DFT results

- ordered Sn₁.₅Ge₁.₅C in R3m, #160: PET-OMAD-S (machine-learned potential) lowest q = 0 optical phonon frequency ν_opt (minus sign if imaginary) -31.21 1/cm
- Bi₂Hg₄Rb₃ (201̄) in C2/m, #12: r2SCAN+rVV10 vacuum work function 3.03 eV
- AlWNb₂ in P4/mmm, #123: optB88-vdW average volume per atom 17.2 Å^3/atom
- InCu₄Au in F4̄3m, #216: LDA average volume per atom 13.3 Å^3/atom
- ZnIrY (100) in Cmcm, #63, film 6.2 angstroms in thickness: LDA (remark: doubtful: it includes the strain energy of another functional's geometry) surface energy per unit area 1.93 J/m^2
- orthorhombic PtSi (101) contact on rhombohedral Bi₂Se₃ (0001): r2SCAN+rVV10 with HSE06 band edges (remark: this method failed a lab check: a barrier's change between two metals on one substrate) p-SBH 1.00 eV
- Mn2CuAu6 in P42/mnm: r2SCAN on-site magnetic moment m_Mn 4.21 Bohr magnetons
- MgGa2GeO6 in R3: r2SCAN0 calculated band gap Eg 6.14 eV